Compound & Functional & Result \\
\hline
trigonal BaMg2As2(10-11) grown on cubic C(111) & r2SCAN+rVV10 & shortest nearest-neighbor distance across the interface 2.09 Å \\
F-43m BeSe(100) on I-4 Cu2ZnSnS4(100), fit 2 & r2SCAN+rVV10 & shortest nearest-neighbor distance across the interface 2.18 Å \\
hexagonal MgB2(10-10) grown on t-ZrO2(101) & r2SCAN+rVV10 & shortest nearest-neighbor distance across the interface 1.47 Å; interfacial dipole energy 1.04 eV \\
Pm-3m AuZn(111) on P63/mmc YSF(0001) & r2SCAN+rVV10 & shortest nearest-neighbor distance across the interface 2.08 Å; interfacial dipole energy 0.03 eV \\
P-6m2 NbN(10-10) on P63mc BeO(11-20) & r2SCAN+rVV10 & shortest nearest-neighbor distance across the interface 2.80 Å; interfacial dipole energy -0.11 eV \\
cubic SrTiO3(110) grown on rhombohedral BiAlO3(11-20) & r2SCAN+rVV10 & shortest nearest-neighbor distance across the interface 1.90 Å \\
hexagonal WC(10-10) grown on orthorhombic Zn2SnO4(010) [spinel (110)] & r2SCAN+rVV10 & shortest nearest-neighbor distance across the interface 1.41 Å; interfacial dipole energy 1.04 eV \\
P4/mmm MnPt(001) on P42/nmc Zn3P2(001) & r2SCAN+rVV10 & shortest nearest-neighbor distance across the interface 2.34 Å \\
cubic ScAl3(111) grown on trigonal GaPO4(0001) & r2SCAN+rVV10 & shortest nearest-neighbor distance across the interface 1.85 Å \\
tetragonal NbAs(001) grown on L12 VRh3(100) & r2SCAN+rVV10 & shortest nearest-neighbor distance across the interface 2.31 Å; ΔΦ (NbAs relative to VRh3) -0.73 eV \\
CsCl-type TiRe(100) grown on tetragonal AlInP2(100) [zincblende (110)] & r2SCAN+rVV10 & shortest nearest-neighbor distance across the interface 2.36 Å; interfacial dipole energy -0.260 eV \\
face-centered cubic Ag(100) grown on orthorhombic RuAs2(101) & r2SCAN+rVV10 & shortest nearest-neighbor distance across the interface 2.55 Å; interfacial dipole energy -0.612 eV \\